DFT results

PET-OMAD-S (machine-learned potential) predicts that α-chromium metal has a unit cell volume (2 atoms) of 22.20 Å³.
SevenNet-l3i5+D3(BJ) (machine-learned potential) gives InSiS3 (P-31m) a volume of the conventional unit cell (Z = 2) of 216.3 Å³ and a volume per atom of 21.63 Å³.
MACE-MPA-0 (machine-learned potential) gives InAl2BAs4 (Cm) a unit-cell volume of 362.3 Å³ and a number of formula units Z of 2.
DFT (PBEsol) gives Y3Sc3SiSe3S2 (P1) a conventional cell volume (12 atoms) of 247.8 Å³.
r2SCAN+rVV10 gives ordered Mg0.8Cd0.2Se (I-4) a unit cell volume (20 atoms) of 529.4 Å³ and a volume per atom of 26.47 Å³.
PET-OMat-S (machine-learned potential) gives V2Ta3Si4 (vanadium tantalum silicide) (P2_1/c) a unit cell volume of 264.9 Å³ and a number of formula units Z of 2.
r2SCAN+D3(BJ) gives ordered K0.5Rb0.5NaCdTe2 (C222) a cell volume V of 668.7 Å³ and a number of atoms in the cell of 20.
r2SCAN meta-GGA predicts that SrMgAu2In2 intermetallic (P-3m1) has a cell volume of 145.7 Å³ and a number of atoms in the cell of 6.
HSEsol+SOC predicts that Cd2SnPbPAs3 (P1) has a unit-cell volume of 219.1 Å³ and a number of atoms in the cell of 8.
PET-OMat-S (machine-learned potential) predicts that FeCo5Al4 intermetallic (P4/mmm) has a unit cell volume (Z = 1) of 116.1 Å³.
DFT-LDA predicts that ordered PbSi1.5Ge1.5 (Cm) has a cell volume V (16 atoms) of 386.9 Å³.
r2SCAN meta-GGA predicts that InO (indium monoxide) (Immm) has a conventional cell volume (Z = 4) of 146.4 Å³ and a volume per atom of 18.30 Å³.
MS-B86bl gives Pd2PtB2 (palladium platinum boride) (C2) a unit-cell volume (20 atoms) of 240.4 Å³.
DFT (PBEsol) gives Sc3BiTe2 (scandium bismuth telluride) (Immm) a cell volume V of 300.7 Å³ and a number of formula units Z of 2.
r2SCAN meta-GGA gives CsMnFeCl6 (cesium manganese iron chloride) (P-31m) a volume of the conventional unit cell of 553.5 Å³ and a number of formula units Z of 2.
EAM (force field) predicts that Ti2TaCu6 intermetallic (P6/mmm) has a volume of the conventional unit cell (9 atoms) of 125.1 Å³.
HISS gives ZrScAg2Ga2 intermetallic (C2/m) a unit cell volume of 222.2 Å³ and a number of atoms in the cell of 12.
r2SCAN meta-GGA gives BaHfS3 (barium hafnium sulfide) (C2/m) a unit-cell volume (Z = 4) of 516.0 Å³.
DFT (PBEsol) predicts that NbB3 (niobium boride) (R-3m) has a unit-cell volume (hexagonal axes) of 234.4 Å³ and a number of atoms in the cell of 24.
r2SCAN meta-GGA gives BeZnSnPbBi4 (I-4) a unit-cell volume (16 atoms) of 534.1 Å³.
r2SCAN+U gives RbTl2PuI6 (rubidium thallium plutonium iodide) (R3) a unit cell volume (hexagonal axes) of 1500 Å³ and a number of formula units Z of 3.
r2SCAN meta-GGA gives Mn6NiGaN2 (manganese nickel gallium nitride) (Fm-3m) a unit cell volume of 483.6 Å³ and a number of formula units Z of 4.
r2SCAN meta-GGA predicts that ordered Ba0.5Ca0.5SnSb2 (I4/mmm) has a unit-cell volume of 494.1 Å³ and a number of atoms in the cell of 16.
r2SCAN meta-GGA predicts that ScMo2 intermetallic (Fd-3m) has a unit cell volume (24 atoms) of 434.6 Å³ and a volume per atom of 18.11 Å³.
r2SCAN+rVV10 predicts that Pd2In2O7 (Fd-3m) has a volume of the conventional unit cell of 975.0 Å³ and a number of atoms in the cell of 88.
r2SCAN meta-GGA gives ThMgSbN (R-3m) a cell volume V (hexagonal axes) of 551.8 Å³, a number of atoms in the cell of 24 and a volume per atom of 22.99 Å³.
r2SCAN+rVV10 predicts that InTiSBr5 (P2/m) has a volume of the conventional unit cell of 462.2 Å³ and a number of atoms in the cell of 16.
mBEEF gives Be2Ge2P3Sb (C2) a cell volume of 303.0 Å³, a number of formula units Z of 2 and a volume per atom of 18.94 Å³.
revTPSS predicts that ordered Mg0.5Cd0.5Te (P3m1) has a unit-cell volume (8 atoms) of 277.1 Å³.
DFT (PBEsol) gives Al6N2P2SbAs (P1) (remark: doubtful: it relaxed to a cell whose proportions differ from the given one's by over 8%) a cell volume V of 213.0 Å³ and a number of atoms in the cell of 12.
CHGNet 0.3.0 (machine-learned potential) gives L10 NiFe a cell volume of 22.38 Å³ and a number of atoms in the cell of 2.
MACE-MPA-0 (machine-learned potential) gives TiWAl10 (P312) a unit cell volume (12 atoms) of 185.0 Å³.